Computed values

Compound & Space group & Case & experiment & Theory & Remark & Result \\
\hline
rhombohedral Sr$_{2}$CuO$_{2}$Br & R$\bar{3}$m & H$_\text{i}$ defect, growth conditions most conducive to defect formation & - & r²SCAN with HSE06 band edges & - & E$_{form}$ at the VBM (q = +1) -0.14 eV; E$_{form}$ at the VBM (q = 0) 1.86 eV; E$_{form}$ at the VBM (q = -1) 4.62 eV \\
tetragonal antimony(III) fluoride (SbF$_{3}$) & P4/nmm & - & SbF3 (orthorhombic, Ama2): formation enthalpy -915.5 kJ/mol (298 K) & r²SCAN+rVV10 & - & formation energy from the elements -2.42 eV/atom \\
a-GeO$_{2}$ & - & holes trapped by the film itself & - & DFT-HSE06 & this method missed its lab check; a learned potential made the glass & 1σ site-to-site variation in the vertical trap level above E$_{V}$, charge state change +1 to 0 0.25 eV \\
tetragonal CuZn$_{2}$AlSe$_{4}$ & I$\bar{4}$2m & - & - & DFT-r2SCAN & - & m$_{e}$* 0.14 m0 \\
orthorhombic YRhAuAg & Pmmm & - & - & r²SCAN+SOC & - & formation energy from the elements -0.59 eV/atom \\
orthorhombic Y$_{7}$Pt$_{2}$S$_{2}$ & Imm2 & - & - & DFT-r2SCAN & - & C11 129 GPa; C12 56.9 GPa; C13 53.1 GPa; C22 120 GPa; C23 36.9 GPa; C33 80.5 GPa \\
orthorhombic Ta$_{3}$RuB$_{7}$ & Cmcm & - & - & DFT-r2SCAN & - & partial DOS of Ta 5d states at E$_{F}$ per eV and Ta atom 0.38; partial DOS of Ru 4d states at E$_{F}$ per eV and Ru atom 0.40; partial DOS of B 2p states at E$_{F}$ per eV and B atom 0.086 \\
monoclinic Cs$_{3}$NpSb$_{2}$Te$_{6}$ & C2/m & - & - & r²SCAN+rVV10 & - & Np spin moment magnitude (with SOC) 3.71 μ_B \\
monoclinic SnSiSe$_{3}$ (010) surface & Cc & - & - & r²SCAN+rVV10 & - & γ$_{surf}$ 0.16 J/m^2 \\
tetragonal barium dioxide & I4/mmm & [100] axis strained uniaxially by -2% & - & DD-r²SCANH & - & calculated lowest direct band-gap energy E$_{dir}$ 5.149 eV \\
Ag3InGa2Se6 & I-4 & (103) surface, ending in 3 Ag over 2 Se, from the bulk band edges & - & r²SCAN+rVV10 & - & VBM depth below vacuum 5.53 eV \\
CuMnAs(001)/Nb$_{2}$Se$_{9}$(001) junction & - & - & - & r²SCAN+rVV10 & this method failed a lab check: work of separation & ideal work of separation (W$_{sep}$) 2.31 J/m^2 \\